DFT results

r2SCAN gives Ca2Rh4AlSi3 [P-4m2, #115] a dNN(Rh–Si) of 2.39 Å, a dNN(Rh–Al) of 2.46 Å and a dNN(Ca–Rh) of 3.13 Å.
r2SCAN gives BaMg3Pb2 [C2/m] a dNN(Mg–Pb) of 2.90 Å and a dNN(Ba–Pb) of 3.66 Å.
r2SCAN gives V8Pt [I4/mmm] a V–V nearest-neighbor distance of 2.50 Å and a dNN(V–Pt) of 2.64 Å.
r2SCAN+rVV10 predicts that Ge(SH)2S [Imm2, #44] has a dNN(H–S) of 1.35 Å and a dNN(Ge–S) of 2.20 Å.